Computed values

We ran r2SCAN+U on V12BeCa3O32 [P1, no. 1] and found that its cell volume is 637.0 Å³ and its number of atoms in the cell is 48.

We ran GGA-PBE on Co2Ge [Pnma] and found that its cell volume is 139.4 Å³ and its number of formula units Z is 4.

We ran PET-MAD-S 1.6 (machine-learned potential) on HfRb2Br4I2 [C2/m, no. 12] and found that its cell volume (18 atoms) is 676.3 Å³.

We ran r2SCAN+U on Rh2GaFeO6 [R3, no. 146] and found that its cell volume (hexagonal axes, Z = 3) is 308.4 Å³ and its volume per atom is 10.28 Å³.

When InCoCuO4 [Cm, no. 8] is calculated with r2SCAN+U, the cell volume (Z = 2) is 161.3 Å³.

When Ba5As [C2/m, no. 12] is calculated with r²SCAN, the cell volume is 661.7 Å³ and the number of formula units Z is 2.

When KGdPdO3 [C2/m] is calculated with r²SCAN, the cell volume is 361.9 Å³, the number of atoms in the cell is 24 and the volume per atom is 15.08 Å³.

We ran DFT-LDA on AuMgSrSi2 [I-4m2, no. 119] and found that its cell volume is 194.8 Å³ and its number of atoms in the cell is 10.

We ran r2SCAN+rVV10 on delafossite AlAuO2 [R-3m, no. 166] and found that its cell volume (hexagonal axes) is 132.5 Å³, its number of atoms in the cell is 12 and its volume per atom is 11.04 Å³.

When ZnHF [F-43m, no. 216] is calculated with PBE+rVV10L, the cell volume (Z = 4) is 120.7 Å³.

When Cu2AgSn2 [P3m1] is calculated with RPBE, the cell volume is 99.99 Å³ and the number of atoms in the cell is 5.

When HgNaKTe2 [I-4m2, no. 119] is calculated with vdW-DF3-opt1, the cell volume is 321.0 Å³, the number of atoms in the cell is 10 and the volume per atom is 32.10 Å³.

When tantalum nitride [P63mc, no. 186] is calculated with MACE-MPA-0 (machine-learned potential) (remark: doubtful: it relaxed to a cell whose proportions differ from the given one's by over 8%), the cell volume (Z = 2) is 50.65 Å³.

We ran r2SCAN+rVV10 on Bi3InMnSc [C2/m, no. 12] and found that its cell volume (24 atoms) is 670.8 Å³ and its volume per atom is 27.95 Å³.

When OsScCaH6 [F-43m, no. 216] is calculated with r²SCAN, the cell volume is 341.6 Å³ and the number of atoms in the cell is 36.

We ran PBE+U on delafossite CuInO2 and found that its cell volume (hexagonal axes, Z = 3) is 174.6 Å³.

We ran r2SCAN+rVV10 on VFeCs2S4 [Fddd, no. 70] and found that its cell volume is 1857 Å³, its number of atoms in the cell is 64 and its volume per atom is 29.01 Å³.

When Ti15SiO32 [P1] is calculated with r2SCAN+U, the cell volume (Z = 1) is 541.4 Å³.

We ran r²SCAN on AlInCu2O4 [C2/m, no. 12] and found that its cell volume (16 atoms) is 188.5 Å³ and its volume per atom is 11.78 Å³.

We ran r2SCAN+rVV10 on ReCsCl6 [R-3, no. 148] and found that its cell volume (hexagonal axes, 24 atoms) is 648.0 Å³.

When PdCuAl2 [P-3m1] is calculated with GGA-PBEsol, the cell volume (4 atoms) is 62.93 Å³ and the volume per atom is 15.73 Å³.

We ran DFT-LDA on CuAl2-type dimolybdenum boride and found that its cell volume (12 atoms) is 140.3 Å³.

When Hf2GeTiO8 [P-4m2, no. 115] is calculated with MACE-MPA-0 (machine-learned potential), the cell volume is 129.3 Å³ and the number of atoms in the cell is 12.

We ran PET-OMat-S (machine-learned potential) on silver chloride [P63mc, no. 186] and found that its cell volume is 110.6 Å³ and its number of atoms in the cell is 4.

We ran GGA-PBEsol on manganese telluride [Cmcm, no. 63] and found that its cell volume (8 atoms) is 170.0 Å³.

When Cu3Pt2Co2 [C2/m, no. 12] is calculated with GGA-PBEsol, the cell volume (14 atoms) is 173.1 Å³ and the volume per atom is 12.37 Å³.

When V2Se3Te [P-6m2, no. 187] is calculated with rVV10, the cell volume is 267.9 Å³ and the number of formula units Z is 2.

We ran GGA-PBEsol on mercury polonide [P3121, no. 152] and found that its cell volume (Z = 3) is 191.3 Å³.

When Lu2KRbP2O [I4mm, no. 107] is calculated with r²SCAN, the cell volume (14 atoms) is 347.2 Å³.

We ran AM05 on AlN [Fm-3m] and found that its cell volume is 66.05 Å³ and its number of atoms in the cell is 8.

We ran PET-OMAD-S (machine-learned potential) on In4GaB3Sb8 [P3m1] and found that its cell volume (Z = 1) is 428.2 Å³ and its volume per atom is 26.76 Å³.

We ran PBE+D3(BJ) on CdPbSe2 [P-6m2, no. 187] and found that its cell volume is 267.3 Å³ and its number of formula units Z is 2.